PBEsol run on tetragonal Ti2CuRu [P4/mmm, No. 123] finished: lowest zone-center optical phonon frequency (negative if imaginary) = 146.4 cm^-1
PBEsol run on orthorhombic PdSr2O3 [Immm, No. 71] finished: E_form = -2.16 eV per atom
HSE06 run on triclinic Sn2LiCsS5 [P1, No. 1] finished: theoretical min. direct gap = 2.49 eV
r2SCAN+U+rVV10 run on tetragonal CoBr2 [I-42d, No. 122] finished: density ρ = 4.24 g/cm³, signed distance to the hull of all other phases (positive above) = 49 meV atom⁻¹ [experiment: CoBr2 (hexagonal, P-3m1): density 4.91 g/cm³ (298 K)]